Within r2SCAN, VMn5Co6 in Cmmm is found to have a minimum V–Co interatomic distance of 2.45 angstrom and a minimum Mn–Co interatomic distance of 2.47 angstrom.
Y2IrAu3Al4 in P-4m2 was studied in r2SCAN, where its minimum Au–Al interatomic distance equals 2.47 angstrom, its minimum Ir–Al interatomic distance equals 2.51 angstrom and its minimum Y–Au interatomic distance equals 3.23 angstrom.
YZrNi8B2 in P6/mmm was studied in r2SCAN, where its minimum Ni–B interatomic distance equals 2.01 angstrom, its nearest-neighbour spacing d(Ni–Ni) equals 2.44 angstrom, its minimum Y–Ni interatomic distance equals 2.81 angstrom and its minimum Zr–B interatomic distance equals 2.81 angstrom.
C8H12Br4 in P21/c was studied in r²SCAN+rVV10, where its minimum C–H interatomic distance equals 1.09 angstrom and its minimum C–Br interatomic distance equals 1.98 angstrom.
Within r2SCAN, MnNi3Ga2 in P4/mmm is found to have a minimum Ni–Ga interatomic distance of 2.47 angstrom and a minimum Mn–Ni interatomic distance of 2.53 angstrom.
Within r²SCAN+rVV10, C14H13Ag2NO5P2 in P-1 is found to have a minimum C–H interatomic distance of 1.08 angstrom, a minimum C–N interatomic distance of 1.15 angstrom, a nearest-neighbour spacing d(C–C) of 1.39 angstrom, a minimum P–O interatomic distance of 1.49 angstrom, a minimum Ag–N interatomic distance of 2.23 angstrom and a minimum Ag–O interatomic distance of 2.27 angstrom.
Within r2SCAN, MgTiNi2Bi2 in I-42d is found to have a minimum Ti–Ni interatomic distance of 2.57 angstrom, a minimum Ni–Bi interatomic distance of 2.60 angstrom and a minimum Mg–Ni interatomic distance of 2.72 angstrom.
Within r2SCAN, RhZn4Ga in C2/c is found to have a nearest-neighbour spacing d(Zn–Zn) of 2.49 angstrom and a minimum Rh–Ga interatomic distance of 2.52 angstrom.